When GePt8Si2 (space group C2/m, No. 12) is calculated with r²SCAN, the shear modulus is 55.6 GPa, the Young's modulus is 153 GPa, the Poisson ratio is 0.38, the density is 15.7 g/cm³, the hydrostatic bulk modulus is 208 GPa and the universal anisotropy index is 2.2. When InNa2O4Sc (space group P2/m, No. 10) is calculated with r²SCAN, the energy above hull is 22 meV/atom, the cohesive energy is 4.97 eV/atom and the density is 4.66 g/cm³. We ran LAK on NbRuIrCo (space group Pmmm) and found that its density of states within about 0.2 eV of the Fermi level is 0.749 states/eV per atom and its mean Fermi velocity is 4.237 10⁵ m/s. When calcium diazenide (space group I4/mmm, No. 139) is calculated with r²SCAN, the density is 2.92 g/cm³, the energy above competing phases is -71 meV/atom, the cohesive energy is 4.53 eV/atom and the states at Fermi level is 0.09 per eV per atom. We ran r²SCAN on AlAuTi (space group P63/mmc, No. 194) and found that its log moment slope with log volume is 2.23 and its hydrostatic bulk modulus is 134 GPa. We ran r2SCAN+rVV10 with HSE06 band edges on interstitial In in In2TeSe4 (space group I4/m) (in the growth that favours it most) and found that its formation energy with Fermi level at valence band top (charge +1) is 0.58 eV and its formation energy with Fermi level at valence band top (charge -1) is 4.79 eV. When P4/mmm TiAlN2(001) [rock salt (100)] on P2/c LuTaO4(010) is calculated with r2SCAN+rVV10, the shortest distance across is 1.96 Å and the interface dipole is -2.50 eV. We ran r²SCAN on Mn8NbSc3 (space group P1, No. 1) and found that its resistivity times mean free path along worst axis is 60.7 ×10⁻¹⁶ Ω m². We ran r²SCAN on Zr2InB2 (space group Cmmm) and found that its states at the Fermi level per eV per atom of its element (Zr 4d) is 0.58, its states at the Fermi level per eV per atom of its element (In 5s) is 0.051, its states at the Fermi level per eV per atom of its element (In 5p) is 0.20 and its states at the Fermi level per eV per atom of its element (B 2p) is 0.095. We ran r²SCAN on Ru3V (space group P63/mmc, No. 194) and found that its states at the Fermi level per eV per atom of its element (V 3d) is 1.43 and its states at the Fermi level per eV per atom of its element (Ru 4d) is 1.04. When As3HfO12Ta (space group R3c, No. 161) is calculated with r²SCAN, the nearest neighbours (As–O) is 1.65 Å, the nearest neighbours (Ta–O) is 1.95 Å and the nearest neighbours (Hf–O) is 2.04 Å. When Sr3AsP (space group R3c) is calculated with HSE, the calculated least direct gap is 1.58 eV.